First-principles data

Compound & Symmetry & Case & Method & Remark & Result \\
\hline
Hf2TeS6 & No. 12 & P substitutional on S (P_S), crystallographic site 4i, (x, y, z) = (0.49, 0, 0.74) & r2SCAN+rVV10 with HSE06 band edges & further charges may be stable & (3+/−) level relative to the valence band maximum 0.68 eV; (3+/−) level's depth below the conduction band minimum 1.07 eV \\
low-temperature monoclinic bismuth phosphate & - & Fe substitutional on Bi (Fe_Bi) & r2SCAN with HSE06 band edges & - & (+/0) level relative to the valence band maximum 0.63 eV; (+/0) level's depth below the conduction band minimum 4.70 eV; (0/−) level relative to the valence band maximum 2.59 eV; (0/−) level's depth below the conduction band minimum 2.73 eV \\
KLiYF5 & P21/c & interstitial H & r2SCAN with HSE06 band edges & - & (+/−) level relative to the valence band maximum 6.17 eV; (+/−) level's depth below the conduction band minimum 3.39 eV \\
Mg3SeS2 & No. 71 & S on the Se site (S_Se) & r2SCAN with HSE06 band edges & - & (+/0) level relative to the valence band maximum 0.10 eV; (+/0) level's depth below the conduction band minimum 3.12 eV \\
monoclinic lithium boron nitride & - & S substitutional on N (S_N), 4e (0.49, 0.2, 0.13) & HSE06 hybrid DFT & - & (+/0) level relative to the valence band maximum 3.21 eV; (+/0) level's depth below the conduction band minimum 1.50 eV; (0/−) level relative to the valence band maximum 3.36 eV; (0/−) level's depth below the conduction band minimum 1.35 eV \\
Hf2N2S & No. 71 & F substitutional on S (F_S) & HSE06 hybrid DFT & - & (+/0) level relative to the valence band maximum 2.57 eV; (+/0) level's depth below the conduction band minimum 0.63 eV; (0/−) level relative to the valence band maximum 2.91 eV; (0/−) level's depth below the conduction band minimum 0.29 eV \\
hafnium tetraiodide (HfI4) & No. 15 & Li in an interstitial position (Li_i) & r2SCAN+rVV10 with HSE06 band edges & further charges may be stable & (+/0) level relative to the valence band maximum 2.13 eV; (+/0) level's depth below the conduction band minimum 0.73 eV \\
MgCdSe2 & R3m & N on Se's site, site 3a at 0 0 0.37 & HSE06 hybrid DFT & further charges may be stable & (3+/+) level relative to the valence band maximum 0.09 eV; (3+/+) level's depth below the conduction band minimum 2.22 eV; (+/0) level relative to the valence band maximum 0.23 eV; (+/0) level's depth below the conduction band minimum 2.08 eV; (0/−) level relative to the valence band maximum 0.40 eV; (0/−) level's depth below the conduction band minimum 1.91 eV \\
ferroelectric orthorhombic hafnium oxide & - & Sc–H complex (Sc_Hf–H_i) & PBE0 & - & (+/0) level relative to the valence band maximum 0.92 eV; (0/2−) level relative to the valence band maximum 4.68 eV \\
3C-silicon carbide & - & B–B complex (B_C–B_C) & r2SCAN meta-GGA & - & (+/0) level relative to the valence band maximum -0.03 eV; (0/−) level relative to the valence band maximum 0.78 eV; (−/2−) level relative to the valence band maximum 1.36 eV \\
In6MoO12 & R-3 & C on O's site, site 18f at 0.02 0.18 0.88 & HSE06 hybrid DFT & - & (4+/3+) level relative to the valence band maximum 3.06 eV; (4+/3+) level's depth below the conduction band minimum 0.61 eV \\
wurtzite ZnO & P63mc & Cu on Zn's site next to S on O's site & PBE0 & Cu_Zn–S_O can rearrange into a lower defect & (2+/+) level relative to the valence band maximum 0.77 eV; (+/0) level relative to the valence band maximum 0.86 eV \\